With r²SCAN, we obtain for Ti8In2Sb (C2/m) a mean Bader charge (Ti) of 0.52 e, a mean Bader charge (In) of -1.21 e and a mean Bader charge (Sb) of -1.72 e. Calculations on 6H-SrMnO3 with r²SCAN+U (remark: has imaginary modes) yield a most imaginary phonon frequency of -35 cm-1 and a highest phonon frequency of 818 cm-1. With HSE06 + spin-orbit coupling, we obtain for electrons in Rb2PO3F (Pnma) a Seebeck coefficient at 900 K (doping 1e+18 per cm³) of -542 μV/K, a Seebeck coefficient at 900 K (doping 1e+19 per cm³) of -346 μV/K and a Seebeck coefficient at 900 K (doping 1e+20 per cm³) of -163 μV/K. With r²SCAN+rVV10, we obtain for Al-terminated Nb2AlC(0001) with a Cu(001) overlayer a spacing of 1.91 Å. Calculations on TaV5Ru6 (Cmmm) with r²SCAN yield a states at the Fermi level of 1.02 per eV per atom. With HSE, we obtain for Sc2TlP (R-3m) a theoretical band gap of 0.00 eV. Calculations on GaGe2Sb (I-42d) with r²SCAN+rVV10 yield a density of 5.44 g/cm³, an energy above competing phases of 109 meV/atom, a cohesive energy of 3.47 eV/atom and a states at Fermi level of 0.00 per eV per atom. With HSE, we obtain for Cr3BO6 (Pnma) a theoretical least direct gap of 4.26 eV, a density of 4.78 g/cm³ and an energy above competing phases of 12 meV/atom. With r²SCAN, for the best-conducting or the mean polarisation, we obtain for Y2NiB10 (Pbam) (remark: above a zero of ε1 at 1.62 eV that is too damped to count) an energy of the lowest plasmon for the best-conducting or the mean polarisation of 20.10 eV. With r²SCAN, we obtain for La3Rh4Sn4 (Immm) a mean interband ε2 from 800 to 2500 nm of 29. Calculations on an As_Si center (site 1 of 3) in Sr4GaSi3 (Pmm2) (substitution level 1/12) with PET-OMat-S (machine-learned potential) yield a substitution energy of -0.77 eV. Calculations on ZrPt5 (Cmmm) with r²SCAN yield an electrons per atom (filled shells, Zr 4d) of 2.9, a band centre from the Fermi level (filled shells, Zr 4d) of -3.82 eV, an electrons per atom (filled shells, Pt 5d) of 9.0 and a band centre from the Fermi level (filled shells, Pt 5d) of -3.47 eV. Calculations on SrPt2In5 (Immm) with r²SCAN yield a nearest neighbours (Pt–In) of 2.63 Å and a nearest neighbours (Sr–Pt) of 3.50 Å. Calculations on FePd5 (R32) with r²SCAN yield a bulk modulus of 185 GPa. With a dielectric-dependent hybrid + spin-orbit coupling, we obtain for a Pb0.5Sr0.5TiO3/La0.5Y0.5Al0.75Sc0.25O3 heterostructure grown on SrTiO3(001) (remark: this method failed a lab check: barrier for electrons) an electron barrier from the first layer into the second of 3.080 eV. With r²SCAN+rVV10, we obtain for Zr5S2 (C2/c) an energy of formation of -1.04 eV/atom. Calculations on the (110) face of Hg2SSe (I-42d) (film thickness 6.4 Å) with PBEsol+D3(BJ) yield a surface ionization energy of 5.43 eV. Calculations on perovskite GdInO3 with r²SCAN yield a highest phonon frequency of 628 cm-1, a highest longitudinal phonon frequency at gamma of 625 cm-1, a mean phonon frequency of 296 cm-1, a Debye temperature of the mean phonon frequency of 568 K, a widest phonon gap of 0 cm-1 and a zero point energy of 55.1 meV/atom. With r²SCAN, we obtain for TlBi2NpO8 (C2/m) a hole mass (along b) of 1.0 m_e, a hole mass (at 17° from the normal to the ab plane) of 1.2 m_e and a hole mass (at 17° from a) of 3.4 m_e. With r²SCAN+rVV10 shifted to the HSE06 gap, we obtain for K2Zn2AsP (P-6m2) a refractive index at long wavelengths of 2.69, an electronic permittivity of 7.25, a refractive index at 589 nm of 3.15, a birefringence at long wavelengths of 0.726, a birefringence at 589 nm of 1.138 and an onset of direct absorption at 1 per μm of 1.44 eV. Calculations on Ba5N2S2 (C2/m) with r²SCAN yield a hole mass (harmonic mean over directions) of 2.492 m_e and a highest zone-centre vibration of the computed cell of 348.8 cm⁻¹. Calculations on Ag4Au4In (I4/mmm) with r²SCAN yield a reflectance (450 nm) of 59 %, a reflectance (550 nm) of 83 %, a reflectance (633 nm) of 89 % and a reflectance (650 nm) of 90 %. With LDA, we obtain for Zr2Ti3Si4 (P21/c) (remark: doubtful: it includes the strain energy of another functional's geometry) an energy of formation of -1.01 eV/atom. With MACE-MPA-0 (machine-learned potential), we obtain for Mo2CoPt2CuAl2 (P-4m2) an energy of formation of -0.19 eV/atom. With r²SCAN, we obtain for SrCa4O5 (C2/m) (at T = 600 K) a median free path (heat carriers) of 14 nm, a median speed (heat carriers) of 3.9 km/s and a median lifetime (heat carriers) of 3.3 ps. Calculations on Mg2HgTe3 (Cc) (at T = 300 K) with r²SCAN+rVV10 yield a lattice thermal conductivity of 1.2 W/(m K), an isotopically pure lattice thermal conductivity of 1.2 W/(m K), a lattice thermal conductivity in 100 nm grains of 0.70 W/(m K), a lattice thermal diffusivity of 0.99 mm²/s, an isochoric heat capacity of 1.17 MJ/(m³ K) and a heat capacity weighted anharmonic linewidth percent of frequency of 2.8. Calculations on Pd3Pt3Al2 (Pmmm) with r²SCAN yield a volume of 14.6 Å³/atom. With r²SCAN, we obtain for Ce2AmN3 (Immm) a largest spin moment within a sphere of 5.73 μB. With r²SCAN+rVV10, we obtain for Ba6O5 (P4/mmm) an energy of formation of -2.53 eV/atom. With r²SCAN, we obtain for PdPt4Au2 (Cmmm) a colour CIELAB (L*) of 87, a colour CIELAB (a*) of 0.00, a colour CIELAB (b*) of 4 and a colour CIELAB (C*) of 4. With r²SCAN, we obtain for Ba3Sc2TeO9 (P63mc) (at 300 K) a lattice thermal conductivity of 2.1 W/(m K), an isotopically pure lattice thermal conductivity of 2.1 W/(m K), a lattice thermal conductivity in 100 nm grains of 1.8 W/(m K), a lattice thermal diffusivity of 0.92 mm²/s, an isochoric heat capacity of 2.28 MJ/(m³ K) and a heat capacity weighted anharmonic linewidth percent of frequency of 3.2. With r²SCAN, we obtain for ZrP2S6 (P42/m) a mean Bader basin volume (Zr) of 12.8 Å³, a mean Bader basin volume (P) of 10.7 Å³ and a mean Bader basin volume (S) of 29.6 Å³.